Simulation summary

Crystal  Space group  Theory  Remark  Result
RbHo2Cu3S5  Cmcm  DFT-r2SCAN  without LO-TO splitting  highest optical phonon frequency at Γ 349 cm-1
monoclinic double perovskite CaMoO6Sr2  -  DFT-r2SCAN  -  bulk modulus 126 GPa
NaTlPu2Cl8  P2/m  r2SCAN+U  -  first-neighbor distance r(Pu–Cl) 2.67 Å; first-neighbor distance r(Na–Cl) 2.78 Å; first-neighbor distance r(Tl–Cl) 3.09 Å
Mg4NiPtIn2  P-6m2  DFT-r2SCAN  -  intraband plasma frequency 5.27 eV; Fermi velocity v_F (rms) 7.70 ×10⁵ m/s; interconnect figure of merit ρλ 14.4 ×10⁻¹⁶ Ω m²; lowest free-carrier plasma energy 3.87 eV; ω_p,max 5.85 eV; ρλ along the most favorable axis 12.2 ×10⁻¹⁶ Ω m²